DFT results

With TM, we obtain for tetragonal CaMgAg4Se8 (I-4, tetragonal) (remark: doubtful: the cell and its end members may not have kept one structure) an E_mix (ref. CaAg2Se4 and MgAg2Se4, both I41/a) of 1.170 meV atom⁻¹.